Calculated properties

compound  symmetry  method  result
Fe2BaS3  Cmcm  SevenNet-l3i5 (machine-learned potential)  volume of the conventional unit cell (24 atoms) 486.0 Å³
Cu2BaO4  I41/a  r²SCAN+D3(BJ)  unit cell volume (28 atoms) 367.4 Å³; volume per atom 13.12 Å³
RbNa2AsF6  Fm-3m  DFT-PBEsol  volume of the unit cell (40 atoms) 775.1 Å³
TaSSe  P-6m2  PBE+D3(BJ)  unit cell volume (6 atoms) 120.8 Å³
half-Heusler YPdSb  F-43m  revTPSS  unit cell volume (Z = 4) 278.8 Å³
Ga2Cd3Sr  P6/mmm  AM05  unit cell volume 137.5 Å³; number of formula units Z 1
RuSi  F-43m  DFT-PBE  volume of the unit cell (8 atoms) 150.2 Å³
SrZn2P2  P-3m1  HSEsol  unit cell volume (Z = 1) 100.3 Å³
Sc2O3  R-3c  DFT-PBEsol  volume of the unit cell (hexagonal axes, Z = 6) 345.2 Å³
TlV2  I4/mmm  HISS  volume of the unit cell 95.06 Å³; number of formula units Z 2
SnZrBa2O6  Fm-3m  PET-MAD-S 1.6 (machine-learned potential)  unit-cell volume (Z = 4) 579.0 Å³
ZnGeP2  P-4m2  DFT-r2SCAN  volume of the unit cell (Z = 1) 79.43 Å³; volume per atom 19.86 Å³
Na3OCl  Pm-3m  DFT-r2SCAN  unit cell volume 89.10 Å³; number of formula units Z 1
Ge2Sb2TeI5  P3m1  r²SCAN+rVV10  unit cell volume (20 atoms) 712.8 Å³
NaCl-type LiH  -  DFT-PBEsol  volume of the unit cell 63.05 Å³; number of formula units Z 4
AlCuNiZr  F-43m  DFT-r2SCAN  volume of the conventional unit cell 231.4 Å³; number of atoms in the cell 16